Formula & Space group & System & Functional & Energy to form the interstitial from its elemental reservoir at a mid-gap Fermi level [eV] \\
\hline
AgIn3Sb2Te2 & P-4m2 & Mn_{i} center & the study of a defect (r2SCAN+rVV10, against HSE06's band edges) & 0.51 \\